Computed values

crystal; symmetry; functional; remark; result
SrZn2In; F-43m; DFT (r2SCAN); -; "unit cell volume (16 atoms) 368.4 Å³; volume per atom 23.02 Å³"
zircon-type YVO4; -; DFT (r2SCAN); -; unit cell volume (Z = 4) 319.4 Å³
Ca4LaYSe6; C2/m; PET-OMAD-S (machine-learned potential); -; "unit cell volume 603.0 Å³; number of formula units Z 2; volume per atom 25.13 Å³"
WNi2Pt2; C2/m; DFT-PBEsol; -; unit cell volume (Z = 2) 132.4 Å³
Zr3TiO8; P-4m2; rigid-ion Morse (force field); doubtful; "unit cell volume 129.5 Å³; number of formula units Z 1"
LaNi3CuZn; P-6m2; DFT (r2SCAN); -; unit cell volume (6 atoms) 89.04 Å³
LaSn2; Fd-3m; PET-OMat-S (machine-learned potential); -; unit cell volume (Z = 8) 697.7 Å³
Nd3GeN; Pm-3m; PET-OMat-S (machine-learned potential); -; "unit cell volume 120.2 Å³; number of formula units Z 1"
Ba2SnTiO6; Pmm2; rigid-ion Morse (force field); doubtful; "unit cell volume 134.4 Å³; number of formula units Z 1"
LiMoO2(AsO4); Pna21; DFT (r2SCAN); -; "unit cell volume 506.2 Å³; number of atoms in the cell 36"
ordered Mg0.5Zn0.5O; Cmmm; MS1; -; "unit cell volume 200.6 Å³; number of atoms in the cell 16"
InAl5AsSb5; P3m1; SevenNet-l3i5 (machine-learned potential); -; "unit cell volume 362.7 Å³; number of formula units Z 1"
InGa5TlSb7; R3m; DFT (LDA); -; "unit cell volume (hexagonal axes) 1250 Å³; number of formula units Z 3"
Ir2Al9; P21/c; DFT-PBE; -; unit cell volume (Z = 2) 361.5 Å³
AgCuCdSiSe4; I-4; DFT (r2SCAN); -; "unit cell volume 383.2 Å³; number of formula units Z 2"
Sr2CuInO3S; P4/nmm; HISS+SOC; -; "unit cell volume 257.2 Å³; number of formula units Z 2"